Simulation summary

When cubic lithium barium strontium hydride (Li₁₄Ba₈Sr₉H₄₈) (Fm3̄m) is calculated with r2SCAN meta-GGA, the unit-cell volume is 3953 Å³, the number of formula units Z is 4 and the volume per atom is 12.51 Å³.

When monoclinic La₂Fe₂AlSiC (Cm) is calculated with r2SCAN meta-GGA, the unit-cell volume is 256.8 Å³, the number of formula units Z is 2 and the volume per atom is 18.35 Å³.

We ran r2SCAN meta-GGA on tetragonal strontium scandium oxide (Sr₃Sc₂O₆) (I4/mmm) and found that its unit-cell volume is 330.2 Å³ and its number of atoms in the cell is 22.

When Cs2MgSnPo4 (I-42m) is calculated with r2SCAN+rVV10, the unit-cell volume is 654.6 Å³ and the number of formula units Z is 2.

We ran DFT (PBEsol) on orthorhombic calcium gallium aluminum selenide (CaGaAlSe₄) (Cmcm) and found that its unit-cell volume (Z = 4) is 724.2 Å³.

We ran PET-OMat-S (machine-learned potential) on Ga6PAs2Sb3 (Pm) and found that its unit-cell volume (Z = 1) is 314.9 Å³.

When B20 PdAl is calculated with HSE06 hybrid DFT, the unit-cell volume (Z = 4) is 115.1 Å³.

When tetragonal sodium thallium chloride (NaTl₂Cl₃) (I4/mmm) is calculated with r2SCAN+rVV10, the unit-cell volume is 346.2 Å³, the number of atoms in the cell is 12 and the volume per atom is 28.85 Å³.

When tetragonal Cd₂SnGeP₄ (I4̄) is calculated with DFT-LDA, the unit-cell volume is 366.3 Å³, the number of formula units Z is 2 and the volume per atom is 22.89 Å³.

When tetragonal Ir-Co compound Ir₅Co₃ (P4/mmm) is calculated with SevenNet-l3i5 (machine-learned potential), the unit-cell volume (8 atoms) is 105.5 Å³.

We ran r2SCAN meta-GGA on orthorhombic barium terbium telluride (BaTb₂Te₄) (Pnma) and found that its unit-cell volume is 1011 Å³, its number of formula units Z is 4 and its volume per atom is 36.12 Å³.

When tetragonal CdAu₂SiTe₄ (I4̄2m) is calculated with r2SCAN+rVV10, the unit-cell volume (16 atoms) is 485.8 Å³.

We ran r2SCAN meta-GGA on hexagonal Pt₆Si₂Ge (P6̄) and found that its unit-cell volume (Z = 1) is 133.9 Å³ and its volume per atom is 14.87 Å³.

When rhombohedral bismuth ferrite (R3c) is calculated with revPBE, the unit-cell volume (hexagonal axes) is 396.6 Å³ and the number of atoms in the cell is 30.

When MgV2O5 (Cmcm) is calculated with SevenNet-l3i5 (machine-learned potential), the unit-cell volume (Z = 4) is 424.2 Å³ and the volume per atom is 13.26 Å³.

We ran r2SCAN meta-GGA on rhombohedral lanthanum ruthenium telluride (La₂RuTe) (R3̄m) and found that its unit-cell volume (hexagonal axes) is 361.5 Å³ and its number of atoms in the cell is 12.

When rhombohedral Ba₂BN₂Br (R3̄m) is calculated with SG4, the unit-cell volume (hexagonal axes, 18 atoms) is 444.0 Å³.

We ran SCAN on A15 Mo₃Ga (Pm3̄n) and found that its unit-cell volume (Z = 2) is 119.8 Å³ and its volume per atom is 14.97 Å³.

We ran r2SCAN meta-GGA on Ti3Ir2AuGa2Al (Amm2) and found that its unit-cell volume (Z = 2) is 277.7 Å³.

We ran r2SCAN+rVV10 on orthorhombic strontium bismuth niobate (Cmc2₁) and found that its unit-cell volume is 761.0 Å³ and its number of atoms in the cell is 56.

We ran DFT (PBEsol) on NiCuAl (Pmmm) and found that its unit-cell volume is 127.0 Å³, its number of atoms in the cell is 9 and its volume per atom is 14.11 Å³.

We ran r2SCAN+U+rVV10 on orthorhombic tin vanadium oxide (Sn₂VO₆) (Amm2) and found that its unit-cell volume is 409.0 Å³ and its number of formula units Z is 4.

We ran HSE06 hybrid DFT on monoclinic HfVSi₂O₇ (C2) and found that its unit-cell volume (22 atoms) is 256.4 Å³ and its volume per atom is 11.66 Å³.

We ran SevenNet-l3i5 (machine-learned potential) on tetragonal Mn-Fe-Co compound Mn₅Fe₂Co₃ (P4/mmm) (remark: doubtful: it relaxed to a cell whose proportions differ from the given one's by over 8%) and found that its unit-cell volume (10 atoms) is 105.3 Å³.